DFT results

* Ca9Ag2Al7 (space group Pmmm): r2SCAN meta-GGA net moment per formula unit 0.00 μB